{"compound": "SiIrGe", "space_group": "P63/mmc, No. 194", "method": "PET-MAD-S 1.6 (machine-learned potential)", "conventional cell volume [Å³]": 87.47, "number of formula units Z": 2, "volume per atom [Å³]": 14.58}
{"compound": "Rh2PtAl3", "space_group": "P4/mmm, No. 123", "method": "PBEsol", "conventional cell volume [Å³]": 81.23, "number of formula units Z": 1}
{"compound": "PtNiSi2", "space_group": "Pm, No. 6", "method": "RPBE", "conventional cell volume (16 atoms) [Å³]": 226.3}
{"compound": "Ca3Sn5", "space_group": "Cmcm, No. 63", "method": "r2SCAN", "conventional cell volume [Å³]": 905.9, "number of atoms in the cell": 32}
{"compound": "Na2NbBiO6", "space_group": "R-3, No. 148", "method": "revPBE", "conventional cell volume (hexagonal axes, 30 atoms) [Å³]": 402.0}
{"compound": "Na2MgSn", "space_group": "P63/mmc, No. 194", "method": "PBEsol", "conventional cell volume (8 atoms) [Å³]": 217.4}
{"compound": "TiPt2Al", "space_group": "P4/mmm, No. 123", "method": "r2SCAN", "conventional cell volume (Z = 1) [Å³]": 59.05}
{"compound": "CsBa2Br5", "space_group": "Cmcm, No. 63", "method": "HSE06", "conventional cell volume [Å³]": 1490, "number of formula units Z": 4}
{"compound": "CdTi3Sn2W3O18", "space_group": "P-1, No. 2", "method": "r2SCAN", "conventional cell volume [Å³]": 658.8, "number of atoms in the cell": 54}
{"compound": "Na2PdPtO4", "space_group": "P2/m, No. 10", "method": "r2SCAN", "conventional cell volume (Z = 1) [Å³]": 95.92}
{"compound": "SnHfS2Te2", "space_group": "Pm, No. 6", "method": "LDA", "conventional cell volume [Å³]": 159.1, "number of atoms in the cell": 6}
{"compound": "Li2PtIn", "space_group": "F-43m, No. 216", "method": "r2SCAN", "conventional cell volume [Å³]": 254.6, "number of formula units Z": 4}
{"compound": "CaPdGa5", "space_group": "P4/mmm", "method": "r2SCAN", "conventional cell volume (7 atoms) [Å³]": 129.6}
{"compound": "rock-salt LuSe", "space_group": "Fm-3m, No. 225", "method": "HSE06", "conventional cell volume [Å³]": 177.6, "number of formula units Z": 4}
{"compound": "willemite-II Si3N4", "method": "PET-OMAD-S+D3(BJ) (machine-learned potential)", "conventional cell volume (Z = 4) [Å³]": 265.5, "volume per atom [Å³]": 9.483}
{"compound": "KZnGa3P4", "space_group": "R3m, No. 160", "method": "PBEsol", "conventional cell volume (hexagonal axes, Z = 3) [Å³]": 569.4}
{"compound": "TiV5Mn4", "space_group": "P4/mmm, No. 123", "method": "PET-OMat-S (machine-learned potential)", "conventional cell volume [Å³]": 124.9, "number of atoms in the cell": 10}
{"compound": "Sc3CoAl3Sn2", "space_group": "P-62m, No. 189", "method": "GAM", "conventional cell volume [Å³]": 167.8, "number of formula units Z": 1, "volume per atom [Å³]": 18.64}
{"compound": "BaMg4Si3", "space_group": "P4/mmm, No. 123", "method": "r2SCAN", "conventional cell volume [Å³]": 182.6, "number of formula units Z": 1}
{"compound": "Au2In2Sb", "space_group": "P3m1, No. 156", "method": "BEEF-vdW", "conventional cell volume (Z = 1) [Å³]": 132.2}
{"compound": "Hf2Ti3MoN6", "space_group": "P-3m1, No. 164", "method": "r2SCAN+rVV10", "conventional cell volume (Z = 1) [Å³]": 123.0, "volume per atom [Å³]": 10.25}
{"compound": "WMo7", "space_group": "P4/mmm, No. 123", "method": "r2SCAN", "conventional cell volume [Å³]": 125.3, "number of formula units Z": 1}
{"compound": "Y5PAs4", "space_group": "Immm", "method": "r2SCAN", "conventional cell volume [Å³]": 486.7, "number of formula units Z": 2}
{"compound": "Mn2CoSi", "space_group": "I4/mmm", "method": "PBEsol", "remark": "doubtful", "conventional cell volume (Z = 4) [Å³]": 172.3, "volume per atom [Å³]": 10.77}
{"compound": "MgZn4O5", "space_group": "I-4m2, No. 119", "method": "r2SCAN", "conventional cell volume [Å³]": 236.0, "number of atoms in the cell": 20}
{"compound": "Mg7Cd8ZnTe8Se8", "space_group": "P1, No. 1", "method": "HSEsol", "conventional cell volume [Å³]": 950.7, "number of atoms in the cell": 32}
{"compound": "Ti3NiN", "space_group": "Cmcm, No. 63", "method": "optPBE-vdW", "conventional cell volume (Z = 4) [Å³]": 258.7}
{"compound": "Sc2TaNbO8", "space_group": "C2", "method": "MACE-MPA-0 (machine-learned potential)", "conventional cell volume [Å³]": 273.9, "number of atoms in the cell": 24}
{"compound": "alpha-P3N5", "space_group": "C2/c, No. 15", "method": "r2SCAN", "conventional cell volume (32 atoms) [Å³]": 394.2}
{"compound": "CsYNiCl6", "space_group": "P312", "method": "r2SCAN+U+rVV10", "conventional cell volume (Z = 1) [Å³]": 287.7}
{"compound": "ZnO", "space_group": "I4/m", "method": "SevenNet-l3i5 (machine-learned potential)", "conventional cell volume [Å³]": 235.7, "number of formula units Z": 8}
{"compound": "Co4Rh2Ni5", "space_group": "P1, No. 1", "method": "r2SCAN", "conventional cell volume [Å³]": 124.8, "number of atoms in the cell": 11}